[r2SCAN+U] CrV2O6 [P42/mnm]: energy above the ground-state hull = 43 meV atom⁻¹, DOS at EF = 0.08 per eV per atom, bare Sommerfeld coefficient = 1.80 mJ/(mol K²), density = 4.72 g/cm^3
[r²SCAN] Ce4TiO4Te4 [C2/m]: energy above the ground-state hull = 0.0 meV atom⁻¹, cohesion energy = 5.86 eV atom⁻¹, DOS at EF = 0.71 per eV per atom, bare Sommerfeld coefficient = 21.8 mJ/(mol K²), density = 6.42 g/cm^3, formation energy with SOC = -2.698 eV atom⁻¹
[r²SCAN] Mg2Pd3Al5 [Cmc2_1]: energy above the ground-state hull = 74 meV atom⁻¹, cohesion energy = 3.92 eV atom⁻¹, DOS at EF = 0.30 per eV per atom, bare Sommerfeld coefficient = 7.0 mJ/(mol K²), density = 5.09 g/cm^3
[r²SCAN] L12-ordered Cu3Ag: energy above the ground-state hull = 101 meV atom⁻¹, cohesion energy = 3.54 eV atom⁻¹, DOS at EF = 0.29 per eV per atom, bare Sommerfeld coefficient = 2.72 mJ/(mol K²), density = 9.58 g/cm^3
[r²SCAN] EuDyAgS3 [C2/m]: energy above the ground-state hull = 18 meV atom⁻¹, DOS at EF = 0.24 per eV per atom, bare Sommerfeld coefficient = 3.42 mJ/(mol K²), density = 6.35 g/cm^3, total magnetization excluding the 4f moments of dysprosium = 0.00 μB per formula unit
[r²SCAN] YAu5 [F-43m]: energy above the ground-state hull = 50 meV atom⁻¹, cohesion energy = 4.01 eV atom⁻¹, DOS at EF = 0.49 per eV per atom, bare Sommerfeld coefficient = 7.02 mJ/(mol K²), density = 15.28 g/cm^3, formation energy with SOC = -0.486 eV atom⁻¹
[r²SCAN] Zr2S [Pnnm]: energy above the ground-state hull = 0.0 meV atom⁻¹, cohesion energy = 6.03 eV atom⁻¹, DOS at EF = 0.55 per eV per atom, bare Sommerfeld coefficient = 3.90 mJ/(mol K²), density = 6.36 g/cm^3
[r2SCAN+rVV10] SrNb3Se6 [P63/mcm]: energy above the ground-state hull = 0.0 meV atom⁻¹, cohesion energy = 5.17 eV atom⁻¹, DOS at EF = 0.42 per eV per atom, bare Sommerfeld coefficient = 10.0 mJ/(mol K²), density = 5.64 g/cm^3
[r²SCAN] Ce2Ir3Be [R-3m]: energy above the ground-state hull = 5 meV atom⁻¹, cohesion energy = 6.31 eV atom⁻¹, DOS at EF = 0.84 per eV per atom, bare Sommerfeld coefficient = 11.88 mJ/(mol K²), density = 14.07 g/cm^3, formation energy with SOC = -0.789 eV atom⁻¹
[r²SCAN] Sc2Rh3Zn [P-3m1]: energy above the ground-state hull = 0.0 meV atom⁻¹, cohesion energy = 5.24 eV atom⁻¹, DOS at EF = 0.23 per eV per atom, bare Sommerfeld coefficient = 3.30 mJ/(mol K²), density = 8.40 g/cm^3
[r²SCAN] La3Pd3Zn8 [Immm]: energy above the ground-state hull = 34 meV atom⁻¹, cohesion energy = 3.09 eV atom⁻¹, DOS at EF = 0.56 per eV per atom, bare Sommerfeld coefficient = 18.6 mJ/(mol K²), density = 7.82 g/cm^3
[r²SCAN] Zr6RhSn2 [P-62m]: energy above the ground-state hull = 0.0 meV atom⁻¹, cohesion energy = 5.70 eV atom⁻¹, DOS at EF = 0.92 per eV per atom, bare Sommerfeld coefficient = 19.53 mJ/(mol K²), density = 7.47 g/cm^3, formation energy with SOC = -0.578 eV atom⁻¹
[r²SCAN] Cu6ScO8Cl [Fm-3m]: energy above the ground-state hull = 0.0 meV atom⁻¹, cohesion energy = 4.50 eV atom⁻¹, DOS at EF = 0.12 per eV per atom, bare Sommerfeld coefficient = 4.5 mJ/(mol K²), density = 5.28 g/cm^3
[r²SCAN] AgCu3F6 [C2/m]: energy above the ground-state hull = 73 meV atom⁻¹, cohesion energy = 3.56 eV atom⁻¹, DOS at EF = 0.50 per eV per atom, bare Sommerfeld coefficient = 11.8 mJ/(mol K²), density = 5.49 g/cm^3
[r²SCAN] Ba2AuIn3 [Cm]: energy above the ground-state hull = 40 meV atom⁻¹, cohesion energy = 3.10 eV atom⁻¹, DOS at EF = 0.64 per eV per atom, bare Sommerfeld coefficient = 9.00 mJ/(mol K²), density = 7.26 g/cm^3, formation energy with SOC = -0.660 eV atom⁻¹
[r²SCAN] LaZnGe [P63/mmc]: energy above the ground-state hull = 9 meV atom⁻¹, cohesion energy = 3.89 eV atom⁻¹, DOS at EF = 0.61 per eV per atom, bare Sommerfeld coefficient = 4.35 mJ/(mol K²), density = 6.62 g/cm^3
[r2SCAN+rVV10] Cu2ZnSnTe2Se2 [Fmm2]: energy above the ground-state hull = 46 meV atom⁻¹, cohesion energy = 3.31 eV atom⁻¹, DOS at EF = 0.04 per eV per atom, bare Sommerfeld coefficient = 0.72 mJ/(mol K²), density = 5.91 g/cm^3, formation energy with SOC = -0.328 eV atom⁻¹
[r²SCAN] Ti6AlGe [P-6m2]: energy above the ground-state hull = 34 meV atom⁻¹, cohesion energy = 4.81 eV atom⁻¹, DOS at EF = 0.61 per eV per atom, bare Sommerfeld coefficient = 11.52 mJ/(mol K²), density = 4.95 g/cm^3
[r²SCAN] Fe2B7 [Pbam]: energy above the ground-state hull = 15 meV atom⁻¹, cohesion energy = 5.96 eV atom⁻¹, DOS at EF = 0.17 per eV per atom, bare Sommerfeld coefficient = 3.69 mJ/(mol K²), density = 4.83 g/cm^3
[r²SCAN] Mn2FeGa [Fm-3m]: energy above the ground-state hull = 63 meV atom⁻¹, cohesion energy = 3.58 eV atom⁻¹, DOS at EF = 0.56 per eV per atom, bare Sommerfeld coefficient = 5.24 mJ/(mol K²), density = 7.39 g/cm^3
[r²SCAN] Pt6AuB3 [P1]: energy above the ground-state hull = 94 meV atom⁻¹, cohesion energy = 5.77 eV atom⁻¹, DOS at EF = 0.35 per eV per atom, bare Sommerfeld coefficient = 8.1 mJ/(mol K²), density = 16.91 g/cm^3, formation energy with SOC = -0.131 eV atom⁻¹
[r²SCAN] Mg2RhPt [P4/mmm]: energy above the ground-state hull = 28 meV atom⁻¹, cohesion energy = 4.34 eV atom⁻¹, DOS at EF = 0.31 per eV per atom, bare Sommerfeld coefficient = 2.96 mJ/(mol K²), density = 9.58 g/cm^3, formation energy with SOC = -0.685 eV atom⁻¹
[r²SCAN] Co7Ir3 [C2/m]: energy above the ground-state hull = 37 meV atom⁻¹, cohesion energy = 5.41 eV atom⁻¹, DOS at EF = 0.82 per eV per atom, bare Sommerfeld coefficient = 19.4 mJ/(mol K²), density = 13.46 g/cm^3, formation energy with SOC = 0.034 eV atom⁻¹
[r2SCAN+rVV10] FeNb2VSe10 [Pm]: energy above the ground-state hull = 10 meV atom⁻¹, cohesion energy = 4.31 eV atom⁻¹, DOS at EF = 0.33 per eV per atom, bare Sommerfeld coefficient = 10.8 mJ/(mol K²), density = 5.92 g/cm^3